First-principles data

1. AgRb4I5 (space group I4, No. 79): r2SCAN+rVV10 Rb 4p orbital occupancy per atom 6.0, band center ε_4p − E_VBM of occupied Rb states -9.96 eV, Ag 4d orbital occupancy per atom 10, band center ε_4d − E_VBM of occupied Ag states -2.08 eV, I 5p orbital occupancy per atom 5.7, band center ε_5p − E_VBM of occupied I states -1.08 eV